DFT results

[r2SCAN+rVV10] SrCaSeS (space group R3m): unit cell volume (hexagonal axes) = 317.8 Å³, number of formula units Z = 3
[PET-OMAD-S (machine-learned potential)] tetragonal ZrHfH4 (space group P4/mmm, no. 123): unit cell volume = 52.24 Å³, number of formula units Z = 1
[r2SCAN+rVV10] tetragonal Ga2AgNaTe4 (space group I-42m, no. 121): unit cell volume (Z = 2) = 506.4 Å³
[r2SCAN+rVV10] triclinic Zr2InCsO6 (space group P-1, no. 2): unit cell volume (20 atoms) = 340.6 Å³
[PBE] LaYAl2O6 (space group P4/mmm): unit cell volume = 106.5 Å³, number of atoms in the cell = 10
[HSE06] orthorhombic ZnHg3S2Te2 (space group Amm2, no. 38): unit cell volume (16 atoms) = 459.9 Å³
[r2SCAN] orthorhombic PdNi3Cs4O8 (space group Amm2, no. 38): unit cell volume (32 atoms) = 718.1 Å³
[mBEEF] hexagonal PdTiGe (space group P-62m, no. 189): unit cell volume = 137.6 Å³, number of formula units Z = 3, volume per atom = 15.29 Å³